[PBEsol] BaRh₂GeAs (#107) (remark: without LO-TO splitting): highest zone-center phonon = 265 cm-1
[HSE06+D3(BJ)] PdNO₂Cl₆ (#65), pressurized to 1.5 GPa (remark: without LO-TO splitting): highest zone-center phonon = 2484 cm-1
[r²SCAN] SiAs (#107), at the lattice parameters of GeAs (remark: without LO-TO splitting): highest zone-center phonon = 328 cm-1
[r2SCAN+U] Ta₂VO₆ (#162) (remark: has imaginary modes; without LO-TO splitting): highest zone-center phonon = 735 cm-1
[PBEsol] NiAs-type IrSn (P63/mmc), +0.5% biaxial strain in the (11-20) plane (remark: without LO-TO splitting): highest zone-center phonon = 175 cm-1
[r2SCAN+D3(BJ)] stibnite Sb₂S₃ (#62) (remark: without LO-TO splitting): highest zone-center phonon = 345 cm-1
[EAM (force field)] Ta₂NiPdAl₂ (#12) (remark: doubtful: it relaxed to a cell whose proportions differ from the given one's by over 8%; without LO-TO splitting): highest zone-center phonon = 441 cm-1
[PBEsol] Pb2HfTiO6 (Imm2) (remark: without LO-TO splitting): highest zone-center phonon = 789 cm-1
[PBEsol] Sr₂Ca₂Sb₂S (#139) (remark: without LO-TO splitting): highest zone-center phonon = 414 cm-1
[SOGGA11] KRbNa₂S₂ (#99) (remark: without LO-TO splitting): highest zone-center phonon = 227 cm-1
[PBEsol+U] FeHfF₆ (#71) (remark: without LO-TO splitting): highest zone-center phonon = 654 cm-1
[PBEsol] MgLu₃O (#221) (remark: without LO-TO splitting): highest zone-center phonon = 377 cm-1
[GFN1-xTB (tight binding)] Ga₃AlPAs₃ (#25) (remark: without LO-TO splitting): highest zone-center phonon = 376 cm-1
[PET-MAD-S 1.6 (machine-learned potential)] Mg2HgZnTe4 (R3m) (remark: without LO-TO splitting): highest zone-center phonon = 287 cm-1
[MACE-MPA-0 (machine-learned potential)] MnCu₂Ga (#123) (remark: not the ground state; without LO-TO splitting): highest zone-center phonon = 219 cm-1
[PBEsol] La₂Se₃ (#11) (remark: without LO-TO splitting): highest zone-center phonon = 186 cm-1
[Stillinger-Weber (force field)] HgZn3Se3Te (P3m1) (remark: without LO-TO splitting): highest zone-center phonon = 326 cm-1
[r²SCAN] Nb₈AsP₇ (#35), pressurized to 3 GPa (remark: without LO-TO splitting): highest zone-center phonon = 403 cm-1
[r2SCAN+U] KCr(SO4)2 (P-3) (remark: without LO-TO splitting): highest zone-center phonon = 1283 cm-1
[HSE06] NiLi (Pm-3m) (remark: without LO-TO splitting): highest zone-center phonon = 422 cm-1
[PET-OMat-S (machine-learned potential)] Nb₅Ag₂ (#139) (remark: without LO-TO splitting): highest zone-center phonon = 213 cm-1
[r²SCAN] rock-salt TiC (Fm-3m) (remark: without LO-TO splitting): highest zone-center phonon = 513 cm-1
[r²SCAN] Y2Ge2O7 (P43212) (remark: without LO-TO splitting): highest zone-center phonon = 887 cm-1
[r2SCAN+U] LiCo(SO₄)F (#2) (remark: without LO-TO splitting): highest zone-center phonon = 1174 cm-1